| compound | space group | method | result |
|---|---|---|---|
| Mg3Cu2Zn2P4 | P-3m1 | r2SCAN | unit cell volume 178.4 Å³; number of atoms in the cell 11; volume per atom 16.22 Å³ |
| ScPd2Ga | Fm-3m | r2SCAN | cell volume (Z = 4) 254.6 Å³ |